Calculated properties

Compound, Space group, Case, Functional, Result
TiPd5Si, P4/mmm, -, r2SCAN+D3(BJ)-ATM, theoretical energy gap 0.00 eV
La₄Zr₃O₁₂, P1, zirconium self-interstitial, hybrid DFT (HSE06), E(+/0) - E_VBM 4.61 eV; donor ionization energy (+/0) 0.86 eV; acceptor ionization energy (0/−) 4.79 eV; E_CBM - E(0/−) 0.68 eV; E(−/2−) - E_VBM 4.92 eV; E_CBM - E(−/2−) 0.55 eV
BaLaMgSbO₆, F4̄3m, -, hybrid DFT (HSE06), theoretical energy gap 5.24 eV
TlCr₅Se₈, C2/m, -, r2SCANh, heat of formation -0.90 eV/atom
PbZnSeTe, -, 2D sheet, HSE06+D3, theoretical lowest direct bandgap 1.957 eV
MgZnS₂ (010) surface, Pna2₁, "MgZnS₂ termination above MgZnS₂, pattern: 2 of 2 that end so", DFT (r2SCAN), outward displacement of the outermost S atoms relative to the slab centre 0.10 Å; outward displacement of the outermost Zn atoms relative to the slab centre -0.44 Å; outward displacement of the outermost Mg atoms relative to the slab centre -0.34 Å
Ge₂.₆₆₇Si₀.₃₃₃N₄, P6₃/m, random substitutional alloy, DFT (r2SCAN), average germanium–nitrogen nearest-neighbour (NN) separation 1.84 Å; average silicon–nitrogen nearest-neighbour (NN) separation 1.75 Å
Ca6Mg3Cu10Au2Ga9, P2, far pair, DFT (r2SCAN), mean density of states in a window of roughly ±0.4 eV centred on EF 0.431 states/eV per atom